Calculated properties

| formula | space group | system | method | mean isomer shift δ with respect to InSb [mm/s] |
|---|---|---|---|---|
| Ba5In4Sb6 | Pmmn, no. 59 | 121Sb nuclear gamma resonance (NGR) spectrum | r²SCAN+rVV10 | 0.54 |
| Ba6Sb3P | P2_1/c, no. 14 | 121Sb nuclear gamma resonance (NGR) spectrum | r²SCAN+rVV10 | 0.91 |
| DyNiSb2 | P4/nmm | 121Sb Mössbauer spectrum | r2SCAN | 0.19 |